Computed values

formula & symmetry & functional & real dielectric function ε$_1$(633 nm) & imaginary part of the dielectric function at 633 nm \\
\hline
BaInAl & Pnma, no. 62 & r2SCAN & 4.4 & 30 \\
Y$_5$RhSe$_4$ & I4/mmm, no. 139 & r2SCAN & 0.26 & 5.3 \\
ordered La$_2$Ge$_{0.5}$Si$_{0.5}$Se & Imma, no. 74 & r2SCAN+rVV10 & 5.2 & 7.7 \\
SrPd2GaGe & P4/nmm & r2SCAN & -11 & 9.9 \\
Hf$_5$Co$_2$Au & I4/mcm, no. 140 & r2SCAN & -2.4 & 24 \\
ScZr2TiO & P4/mmm & r2SCAN & -1.6 & 20 \\
molybdenum phosphide & I4$_1$md, no. 109 & r2SCAN & 13 & 19 \\
NiCuZn$_2$ & Pmmn, no. 59 & r2SCAN & -6.4 & 12 \\
CuNi$_3$O$_6$ & Cmmm, no. 65 & r2SCAN+U & 5.3 & 12 \\
Y$_8$ZnTe$_4$Se$_3$ & R$\bar{3}$m, no. 166 & r2SCAN+rVV10 & -0.25 & 5.9 \\
Ce$_2$TaMoN$_6$ & P2$_1$/c, no. 14 & r2SCAN & 8.7 & 17 \\
Sc2Rh2Ga3Al & Cm & r2SCAN & -3.1 & 15 \\
CaCu & R-3m & r2SCAN+rVV10 & -11 & 5.5 \\
Ca$_2$Ir$_3$PdGa$_4$ & P$\bar{4}$m2, no. 115 & r2SCAN & -6.6 & 23 \\
MoRh$_2$ & Pnma, no. 62 & r2SCAN & 6.5 & 51 \\
BiNi$_2$Te$_2$ & P6$_3$/mmc, no. 194 & r2SCAN+rVV10 & -4.3 & 20 \\